DFT results

DFT-r2SCAN gives Al1 Ba1 Sc1 in I4/mmm a cell volume of 395.7 Å³ and a number of formula units Z of 4. DFT-r2SCAN gives K2 Nb1 O6 Os1 in P6_3mc a unit-cell volume of 278.8 Å³ and a number of atoms in the cell of 20. DFT-PBEsol gives As4 In5 P1 in I-4 a unit cell volume of 552.1 Å³ and a number of atoms in the cell of 20. vdW-DF-cx predicts that Ga3AlB2N6 in Amm2 has a conventional cell volume of 289.4 Å³ and a number of formula units Z of 2. Stillinger-Weber (force field) gives Cd1 Se2 Te2 Zn3 in Pmm2 a unit cell volume (8 atoms) of 214.0 Å³. DFT-PBE gives Fe1 Mn1 Ni3 Pd3 in P-4m2 a cell volume of 105.1 Å³, a number of formula units Z of 1 and a volume per atom of 13.14 Å³. DFT-r2SCAN predicts that Al1 B2 Ni2 in P2/m has a unit cell volume (5 atoms) of 45.67 Å³ and a volume per atom of 9.134 Å³. DFT-HSE06 predicts that Al3 C1 N2 Ti6 in C2/m has a cell volume V (24 atoms) of 317.4 Å³. rVV10 predicts that F3 P1 in Ama2 has a volume of the unit cell of 271.0 Å³ and a number of formula units Z of 4. r2SCAN+rVV10 predicts that Ge2 Te3 in P-3 has a volume of the conventional unit cell (Z = 8) of 1428 Å³. SevenNet-0 (machine-learned potential) gives Ge1 Si1 Sn2 in P3m1 a volume of the conventional unit cell of 115.1 Å³, a number of atoms in the cell of 4 and a volume per atom of 28.78 Å³. PET-MAD-S 1.6 (machine-learned potential) gives Ge4 S1 Se1 Te2 in Fmm2 a conventional cell volume of 808.9 Å³ and a number of atoms in the cell of 32. DFT-r2SCAN gives Gd3 O6 Y1 in R-3 a volume of the conventional unit cell (hexagonal axes) of 934.8 Å³ and a number of atoms in the cell of 60. DFT-r2SCAN predicts that FeSiO3 in Pbca has a unit cell volume of 876.0 Å³, a number of atoms in the cell of 80 and a volume per atom of 10.95 Å³. PET-OMat-S (machine-learned potential) gives Be4 La2 O10 Sc1 Y1 in P1 a unit cell volume of 201.7 Å³, a number of atoms in the cell of 18 and a volume per atom of 11.21 Å³. r2SCAN+SOC gives Ca1 Cd1 Te2 in P4/mmm a conventional cell volume of 122.2 Å³ and a number of formula units Z of 1.